formula & space group & theory & result \\
\hline
Cs$_2$F$_5$MnRb & P4/mbm, #127 & PBE+U & unit cell volume (18 atoms) 432.7 Å³; volume per atom 24.04 Å³ \\
Pt$_4$Sc$_5$Si & P4/mmm, #123 & DFT (PBEsol) & unit cell volume 173.7 Å³; number of formula units Z 1; volume per atom 17.37 Å³ \\
ScSeY & P4/nmm, #129 & DFT (LDA) & unit cell volume 121.8 Å³; number of atoms in the cell 6; volume per atom 20.30 Å³ \\
GaInN$_2$ & Pmc2$_1$, #26 & GFN1-xTB (tight binding) & unit cell volume 119.0 Å³; number of atoms in the cell 8 \\
AlGa$_3$La$_3$ & Imm2, #44 & PET-MAD-S 1.6 (machine-learned potential) & unit cell volume 369.5 Å³; number of formula units Z 2; volume per atom 26.39 Å³ \\
CoCu & P3m1 & MEAM (force field) & unit cell volume (Z = 3) 69.12 Å³ \\
Al$_7$Sb & P-6m2, #187 & r²SCAN+SOC & unit cell volume (Z = 1) 141.4 Å³; volume per atom 17.67 Å³ \\
Hf2GeSiO8 & I-4 & DFT (PBEsol) & unit cell volume (24 atoms) 237.6 Å³; volume per atom 9.902 Å³ \\
Ag$_5$Al$_3$ & R3m, #160 & EAM (force field) & unit cell volume (hexagonal axes) 402.8 Å³; number of formula units Z 3 \\
Ni7Li3Cu2 & Pmm2 & DFT (r2SCAN) & unit cell volume (Z = 1) 130.9 Å³ \\
O$_4$TeTl$_2$ & P4$_2$/mbc, #135 & DFT (r2SCAN) & unit cell volume 542.1 Å³; number of atoms in the cell 28 \\
Al$_2$As$_5$In$_5$P$_2$ & R3m, #160 & DFT (LDA) & unit cell volume (hexagonal axes, Z = 3) 1062 Å³ \\